Q: What does r2SCAN+rVV10 give for ZnLu2P2S (No. 160)?
A: The conventional cell volume (hexagonal axes) is 369.5 Å³ and the number of atoms in the cell is 18.

Q: What does PBEsol give for V8Mo (I4/mmm)?
A: The conventional cell volume is 237.3 Å³ and the number of formula units Z is 2.

Q: What does r2SCAN+rVV10 give for DyTlCl4 (No. 15)?
A: The conventional cell volume is 770.2 Å³ and the number of formula units Z is 4.

Task: estimate the HSE06+D3 result for HgAg2I4 (No. 82).
Answer: conventional cell volume 489.0 Å³, number of atoms in the cell 14 and volume per atom 34.93 Å³

Task: estimate the PBEsol result for NbWSi4 (P21/m).
Answer: conventional cell volume (Z = 2) 166.6 Å³

Q: What does r2SCAN+rVV10 give for In2GaAlTe4 (I-42m)?
A: The conventional cell volume is 483.4 Å³ and the number of formula units Z is 2.

Q: What does r2SCAN give for normal spinel TiMg2O4?
A: The conventional cell volume (56 atoms) is 588.0 Å³.

Q: What does GFN1-xTB (tight binding) give for Al2Ga2P3As (No. 38)?
A: The conventional cell volume is 352.4 Å³ and the number of formula units Z is 2.

Task: estimate the r2SCAN result for Ca2Ga6Al (P-3m1).
Answer: conventional cell volume 175.7 Å³ and number of atoms in the cell 9

Task: estimate the PET-MAD-S 1.6 (machine-learned potential) result for HfTiGeSi3 (C2).
Answer: conventional cell volume 185.5 Å³, number of atoms in the cell 12 and volume per atom 15.46 Å³

Q: What does r2SCAN give for CaAlSi (P63/mmc)?
A: The conventional cell volume (Z = 2) is 134.2 Å³.

Q: What does PBEsol give for K3As (Fm-3m)?
A: The conventional cell volume (Z = 4) is 515.3 Å³.

Q: What does HSE06 give for InNi2IrB (No. 123)?
A: The conventional cell volume (5 atoms) is 62.74 Å³ and the volume per atom is 12.55 Å³.

Q: What does r2SCAN+U give for VAsO4 (No. 109)?
A: The conventional cell volume is 235.0 Å³ and the number of atoms in the cell is 24.

Q: What does r2SCAN+rVV10 give for Sc2SiTe5 (No. 2)?
A: The conventional cell volume (32 atoms) is 973.4 Å³.

Q: What does PET-OMat-S (machine-learned potential) give for MgGa5 (P-62m)?
A: The conventional cell volume (6 atoms) is 114.2 Å³.